DFT results

We ran r2SCAN+D4 on stibine (P2_13, #198) and found that its volume of the conventional unit cell (16 atoms) is 284.3 Å³.

When CsVN2 (Fd-3m) is calculated with r2SCAN, the unit-cell volume is 575.7 Å³ and the number of atoms in the cell is 32.